DFT (LDA) predicts that SeTeTi [F-43m] has a unit cell volume (Z = 16) of 1117 Å³ and a volume per atom of 23.27 Å³. DFT (r2SCAN) gives ScTaPd6 [Amm2] a unit cell volume (48 atoms) of 741.9 Å³. r²SCAN+rVV10 gives Rb3SiS3 [C2/m] a unit cell volume of 834.7 Å³, a number of atoms in the cell of 28 and a volume per atom of 29.81 Å³. r²SCAN+U gives CrCs2O4Rb [P2_1] a unit cell volume of 350.4 Å³, a number of formula units Z of 2 and a volume per atom of 21.90 Å³. DFT (r2SCAN) predicts that PPdSr [P6_3/mmc] has a unit cell volume (6 atoms) of 132.2 Å³. SevenNet-0 (machine-learned potential) predicts that HgS [P3_121] has a unit cell volume of 135.9 Å³, a number of formula units Z of 3 and a volume per atom of 22.65 Å³. DFT (PBE) gives NaCl-type AsLa a unit cell volume (8 atoms) of 237.5 Å³. r²SCAN+U gives Sr3WO6 [C2/c] a unit cell volume (80 atoms) of 1145 Å³. hybrid DFT (HSE06) predicts that PPt3Sr [I4mm] has a unit cell volume (Z = 2) of 182.1 Å³. DFT (r2SCAN) gives Sc6Zn2HgAl3 [Cmmm] a unit cell volume of 465.9 Å³ and a number of formula units Z of 2. DFT (r2SCAN) gives fluorite-type NiSi2 a unit cell volume (Z = 4) of 156.1 Å³. PBEsol+D3 predicts that Al2SeS [R3m] has a unit cell volume (hexagonal axes) of 273.2 Å³ and a number of formula units Z of 3. r²SCAN+rVV10 predicts that AlFSe5Sn2 [P2/m] has a unit cell volume of 1771 Å³ and a number of atoms in the cell of 72. r²SCAN+rVV10 gives YPtTiTe5 [P4/nmm] a unit cell volume of 423.2 Å³, a number of formula units Z of 2 and a volume per atom of 26.45 Å³. PBE0 predicts that Hg2SSe2TeZn2 [Pm] has a unit cell volume of 212.6 Å³ and a number of formula units Z of 1. vdW-DF3-opt2 predicts that C16H20S2 [P-1] has a unit cell volume of 338.0 Å³ and a number of atoms in the cell of 38. DFT (r2SCAN) predicts that fluorite-type H2Y has a unit cell volume of 140.8 Å³, a number of formula units Z of 4 and a volume per atom of 11.73 Å³. revPBE+D3(BJ) predicts that cubic inverse perovskite Ca3GeO has a unit cell volume (Z = 1) of 101.5 Å³. r²SCAN+rVV10 gives Ni5Ta [Cmmm] a unit cell volume (12 atoms) of 136.4 Å³. DFT (r2SCAN) predicts that Mg4Zr3 [I4/mmm] has a unit cell volume of 315.8 Å³ and a number of formula units Z of 2. PW91 predicts that SSeZn2 [R3m] has a unit cell volume (hexagonal axes, 12 atoms) of 266.3 Å³. hybrid DFT (HSE06) predicts that SeTe4Zn5 [I-4m2] has a unit cell volume of 555.8 Å³, a number of formula units Z of 2 and a volume per atom of 27.79 Å³. hybrid DFT (HSE06) predicts that Hg3ZnSe4 [I-42m] has a unit cell volume of 443.0 Å³, a number of formula units Z of 2 and a volume per atom of 27.69 Å³. DFT (PBEsol) gives N6Sc8Zr [R-3] a unit cell volume (hexagonal axes, 45 atoms) of 624.9 Å³ and a volume per atom of 13.89 Å³. DFT (r2SCAN) gives AgCuZn [P4/nmm] a unit cell volume (Z = 2) of 84.54 Å³ and a volume per atom of 14.09 Å³. DFT (PBEsol) gives Sc2Y3 [R-3m] a unit cell volume (hexagonal axes) of 416.7 Å³ and a number of formula units Z of 3. DFT (r2SCAN) predicts that CCr2NNb2 [P4mm] has a unit cell volume (6 atoms) of 67.73 Å³ and a volume per atom of 11.29 Å³. PET-OMat-S (machine-learned potential) predicts that BCu2InSe4 [C2] has a unit cell volume (Z = 2) of 338.2 Å³. rVV10 gives Ge3HfO9Sn2 [P4mm] a unit cell volume (Z = 1) of 208.9 Å³. DFT (LDA) gives fcc Au a unit cell volume of 66.35 Å³, a number of atoms in the cell of 4 and a volume per atom of 16.59 Å³. rev-vdW-DF2 predicts that AlTi2 [P6_3/mmc] has a unit cell volume (6 atoms) of 98.53 Å³ and a volume per atom of 16.42 Å³. PET-MAD-S 1.6 (machine-learned potential) predicts that Au2GaMgY4 [C2/m] (remark: doubtful) has a unit cell volume of 380.9 Å³, a number of atoms in the cell of 16 and a volume per atom of 23.81 Å³.